Simulation summary

SevenNet-l3i5 (machine-learned potential) run on rhombohedral AlMnO6Sc2 in R3, rhombohedral finished: cell volume (hexagonal axes, Z = 3) = 320.4 Å³
r²SCAN+U+rVV10 run on trigonal Br6KNiRh in P312, trigonal finished: unit cell volume (Z = 1) = 263.6 Å³, volume per atom = 29.29 Å³
r²SCAN run on cubic strontium hafnate in Pm-3m, cubic finished: cell volume V = 69.17 Å³, number of atoms in the cell = 5, volume per atom = 13.83 Å³
PET-OMat-S (machine-learned potential) run on FePdNi6 in P-6m2 finished: unit-cell volume (8 atoms) = 92.34 Å³
r²SCAN+rVV10 run on orthorhombic Gd3O4 in Pnma, orthorhombic finished: unit cell volume = 389.8 Å³, number of formula units Z = 4
SevenNet-l3i5 (machine-learned potential) run on MnP-type NiSi in Pnma finished: unit cell volume = 97.53 Å³, number of atoms in the cell = 8, volume per atom = 12.19 Å³
GGA-PBEsol run on TiAl8 in I4/mmm finished: cell volume = 289.0 Å³, number of atoms in the cell = 18
GGA-PBEsol run on rhombohedral Pb4SSe4Sn in R3m, rhombohedral finished: volume of the conventional unit cell (hexagonal axes, 30 atoms) = 822.3 Å³
r²SCAN+rVV10 run on orthorhombic InLa2Zn in Pmm2, orthorhombic finished: conventional cell volume (4 atoms) = 109.7 Å³, volume per atom = 27.42 Å³
MACE-MPA-0 (machine-learned potential) run on LaYAl2O6 in P-3m1 finished: volume of the unit cell (Z = 1) = 128.7 Å³, volume per atom = 12.87 Å³
HSE run on rhombohedral CoGe2HfSi2 in R3m, rhombohedral finished: unit-cell volume (hexagonal axes) = 287.3 Å³, number of formula units Z = 3, volume per atom = 15.96 Å³
GGA-PBEsol run on monoclinic CdOTe2Zn2 in Cm, monoclinic finished: unit-cell volume = 273.3 Å³, number of atoms in the cell = 12
r²SCAN run on tetragonal HfNi4 in P4/mmm, tetragonal finished: unit-cell volume (Z = 4) = 244.0 Å³, volume per atom = 12.20 Å³
EAM (force field) run on tetragonal Cu3Fe in P4/mmm, tetragonal (remark: doubtful) finished: unit cell volume = 47.71 Å³, number of atoms in the cell = 4, volume per atom = 11.93 Å³
HSE run on trigonal BaO6RhSi in P312, trigonal finished: conventional cell volume = 122.4 Å³, number of formula units Z = 1
PET-OMat-S (machine-learned potential) run on hexagonal GeInN2Ta4 in P-6m2, hexagonal finished: cell volume = 120.2 Å³, number of formula units Z = 1